First-principles data

r2SCAN run on beryllium titanate (R3c) finished: εs = 91.2
PBEsol run on YHF₂ (P4/mmm) finished: εs = 7.3
r2SCAN+rVV10 run on wurtzite magnesium telluride finished: εs = 7.2; vs lab value: static permittivity = 6.1 (β, wurtzite)
PBEsol run on altaite (lead monotelluride) (remark: doubtful) finished: εs = 192.8; vs lab value: static permittivity = 412 (rock salt, 300 K)
PBEsol run on β-trigermanium tetranitride, -3.6% biaxial strain in the (0001) plane finished: εs = 10.8; vs lab value: Ge3N4 (phase not stated): static permittivity = 6.5 (film)
r2SCAN+rVV10 run on Ba2HgO3 (P-6m2) finished: εs = 14.5
PBE run on wurtzite copper monoiodide (remark: doubtful) finished: εs = 7.7; vs lab value: CuI (phase not stated): static permittivity = 6.5 (4 K)
PBEsol run on MgZnO2 (P4/mmm), +3% biaxial strain in the (001) plane finished: εs = 24.9
r2SCAN run on Hf3GeO8 (P2) finished: εs = 21.9
r2SCAN run on NaBiCr₂O₈ (I4̄m2) finished: εs = 35.5
PBEsol run on CsZnBr3 (P63/mmc) finished: εs = 10.6
r2SCAN run on LiAl(CN₂)₂ (Pbcn) finished: εs = 9.9